Task: estimate the DFT-PBEsol result for cubic strontium chloride (remark: doubtful: two programs disagree under PBEsol).
Answer: unit cell volume (Z = 4) 329.7 Å³

Task: estimate the DFT-r2SCAN result for Cd$_{3}$HgS$_{4}$ [Amm2].
Answer: unit cell volume 410.2 Å³ and number of formula units Z 2

Q: What does PET-OMat-S (machine-learned potential) give for InAlGa2 [Pmmm]?
A: The unit cell volume (4 atoms) is 82.04 Å³ and the volume per atom is 20.51 Å³.

Task: estimate the r2SCAN+rVV10 result for TlPbOF [Pbcm].
Answer: unit cell volume (Z = 4) 317.4 Å³ and volume per atom 19.84 Å³